Formula, Symmetry, Theory, Bulk modulus [GPa], lab value
ordered InP0.5As0.5, #166, MACE-MPA-0 (machine-learned potential), 70, -
ordered Mg0.5Hg0.5S, #115, PBE+D3, 60, -
GdSiB, P-6m2, DFT (PBE), 125, -
ordered Ba0.25Sr0.75S, #221, PET-OMAD-S (machine-learned potential), 49, -
ordered Rb0.75Na0.25BeAs, #8, r2SCAN+rVV10, 24, -
KRhP, P4/nmm, DFT (r2SCAN), 24, -
ordered Sc0.5Ga0.5N, #166, DFT (PBEsol), 220, -
HfOS, #198, DFT (PBE), 138, -
ZnAlInSe4, #82, DFT (PBEsol), 39, -
GdPt2B, P6222, DFT (r2SCAN), 166, -
In3P2As, #119, PET-OMat-S (machine-learned potential), 54, -
CoMnO3(OH), #7, r2SCAN+U, 196, -
ordered Sc0.75In0.25N, #221, DFT (PBEsol), 204, -
defect chalcopyrite CdGa2Te4, I-4, PET-OMAD-S (machine-learned potential), 29, -
Ag3Pd, #221, PET-OMAD-S (machine-learned potential), 130, -
ZrV2C3, #139, DFT (PBEsol), 270, -
HfWTiC3, #156, DFT (PBEsol), 299, -
Ga3P2Sb, #119, DFT (PBEsol), 71, -
Na2ClF, #123, DFT (PBEsol), 32, -
ordered GaSb0.75P0.25, #215, DFT (PBEsol), 58, -
B2 ZrRu, Pm-3m, DFT (PBEsol), 199, -
Al3SbAs2, #119, DFT (PBEsol), 65, -
B1 KCl, -, DFT (PBE), 16, bulk modulus = 17.35 GPa (295 K)
NaAlO2, #227, DFT (r2SCAN), 167, -